monoclinic Au₂GeO₃ (Cc, No. 9) by LDA (remark: doubtful: it relaxed to a cell whose proportions differ from the given one's by over 8%) => conventional cell volume 340.7 Å³, number of formula units Z 4
FeSe (P4/nmm) by rev-vdW-DF2 (remark: doubtful) => conventional cell volume 72.61 Å³, number of formula units Z 2
rhombohedral iron platinum (FePt) (R-3m, No. 166) by PBEsol => conventional cell volume (hexagonal axes, Z = 3) 81.16 Å³
CaRh2GaGe (P4/nmm) by r²SCAN => conventional cell volume (Z = 2) 177.8 Å³
hexagonal SnIn₂N (P6₃/mmc, No. 194) by MACE-MPA-0 (machine-learned potential) => conventional cell volume 166.9 Å³, number of formula units Z 2, volume per atom 20.86 Å³
Ir3Zn (P4/mmm) by PBEsol => conventional cell volume (4 atoms) 55.51 Å³, volume per atom 13.88 Å³
orthorhombic Ga₂RhMg₃ (Immm, No. 71) by MACE-MPA-0 (machine-learned potential) (remark: doubtful: it relaxed to a cell whose proportions differ from the given one's by over 8%) => conventional cell volume 219.6 Å³, number of atoms in the cell 12
hexagonal CeAsH (P6₃/mmc, No. 194) by r2SCAN+rVV10 => conventional cell volume (6 atoms) 102.8 Å³
tetragonal Fe₄Mo (I4/m, No. 87) by EAM (force field) => conventional cell volume (Z = 2) 124.1 Å³, volume per atom 12.41 Å³
β-NaFeO2-type LISe by r2SCAN+rVV10 => conventional cell volume 415.7 Å³, number of formula units Z 4, volume per atom 25.98 Å³
rhombohedral Ni₂CoSr (R-3m, No. 166) by r²SCAN => conventional cell volume (hexagonal axes) 223.2 Å³, number of formula units Z 3
trigonal ordered PbSe₀.₅Te₀.₅ (P3m1, No. 156) by optB88-vdW => conventional cell volume (4 atoms) 161.7 Å³
V2Ni2Ga2Ge7 (Imm2) by HSE06 => conventional cell volume (Z = 4) 994.2 Å³
L10 IrV (P4/mmm, No. 123) by revTPSS => conventional cell volume (Z = 1) 27.01 Å³
RuSi31 (I-43m) by r²SCAN => conventional cell volume 1286 Å³, number of formula units Z 2, volume per atom 20.09 Å³
La2Pd2PNO2 (P4mm) by SevenNet-0 (machine-learned potential) (remark: doubtful: it relaxed to a cell whose proportions differ from the given one's by over 8%) => conventional cell volume (8 atoms) 136.4 Å³
defect pyrochlore lead metastannate by r²SCAN => conventional cell volume 1198 Å³, number of atoms in the cell 80, volume per atom 14.98 Å³
hexagonal Au₆SrBa₂ (P6/mmm, No. 191) by PET-OMAD-S (machine-learned potential) => conventional cell volume 237.1 Å³, number of formula units Z 1
orthorhombic elemental ruthenium (Ru) (Fmm2, No. 42) by r²SCAN => conventional cell volume 164.4 Å³, number of atoms in the cell 12
rhombohedral AgI₃ (R-3m, No. 166) by vdW-DF-cx (remark: doubtful: it relaxed to a cell whose proportions differ from the given one's by over 8%) => conventional cell volume (hexagonal axes) 444.0 Å³, number of formula units Z 3
hexagonal Ni₇Ge (P-6m2, No. 187) by HSE06 (remark: doubtful) => conventional cell volume (Z = 1) 90.25 Å³
orthorhombic HfSnS₃ (Pnma, No. 62) by PBEsol => conventional cell volume (20 atoms) 457.8 Å³, volume per atom 22.89 Å³
Ta4WN5 (P-6m2) by r2SCAN+SOC => conventional cell volume (Z = 1) 106.4 Å³
tetragonal V₃B₂ (P4/mbm, No. 127) by PBEsol => conventional cell volume 96.20 Å³, number of atoms in the cell 10
K2ThI6 (P-31m) by r2SCAN+rVV10 => conventional cell volume 431.3 Å³, number of formula units Z 1
orthorhombic Ni₃Ti₂ (Cmcm, No. 63) by r²SCAN => conventional cell volume 252.2 Å³, number of formula units Z 4
AlB2-type yttrium diboride (P6/mmm, No. 191) by PBE => conventional cell volume 36.25 Å³, number of formula units Z 1
trigonal SnInCu (P3m1, No. 156) by PET-OMat-S (machine-learned potential) => conventional cell volume (Z = 1) 65.57 Å³
monoclinic Zr₂Hf₃S₉Te (Cm, No. 8) by rVV10 => conventional cell volume 722.1 Å³, number of atoms in the cell 30, volume per atom 24.07 Å³
CaZnF4 (I41/a) by r2SCAN+rVV10 => conventional cell volume (Z = 4) 298.8 Å³
tetragonal WZn₈Mg₂₃Te₃₂ (P-42m, No. 111) by r2SCAN+rVV10 => conventional cell volume 2046 Å³, number of atoms in the cell 64, volume per atom 31.97 Å³
trigonal SnInSb (P3m1, No. 156) by r2SCAN+rVV10 => conventional cell volume (6 atoms) 209.6 Å³